Formula & Space group & System & Functional & Remark & Result \\
\hline
Sr$_2$SnTeSe$_5$ & Cmc2$_1$ & - & r2SCAN+rVV10 & - & volume per atom 29.0 Å3/atom \\
CrRh$_2$Sn & Fm$\bar{3}$m & - & DFT (PBEsol) & - & a-axis length 6.208 angstrom; theoretical density 10.45 g/cm^3; mean nearest-neighbour (NN) spacing 2.688 angstrom \\
CrMnSi$_2$ & P2$_1$ & - & r2SCAN meta-GGA & - & maximum ρλ over the transport axes 33.7 ×10⁻¹⁶ Ω m²; degree of spin polarization of the current -99 % \\
Mg$_4$P$_6$N$_{12}$Se & I$\bar{4}$3m & - & r2SCAN meta-GGA & signs depend on the cell's orientation & electronic contribution to the electro-optic coefficient r41 -0.76 pm/V \\
WS$_2$ & P$\bar{6}$m2 & - & r2SCAN+rVV10 & - & W 5d orbital occupancy per atom 4.9; normalized first moment of the occupied W 5d projected density of states about the VBM -3.93 eV; S 3p orbital occupancy per atom 4.3; normalized first moment of the occupied S 3p projected density of states about the VBM -4.17 eV \\
Y2MnNi3P4 & P-4m2 & - & r2SCAN meta-GGA & - & zz component of the Y electric-field-gradient tensor in its principal axis system -0.24 ×10²¹ V/m²; (V$_{xx}$ − V$_{yy}$)/V$_{zz}$ at the Y site 0.94; zz component of the Mn electric-field-gradient tensor in its principal axis system -0.01 ×10²¹ V/m² \\
Co6AlSi & P4/mmm & (101) surface & r2SCAN meta-GGA & - & work function φ 4.64 eV \\
Y$_2$PTe & R$\bar{3}$m & - & DFT (PBEsol) & - & volume per atom 24.9 Å3/atom \\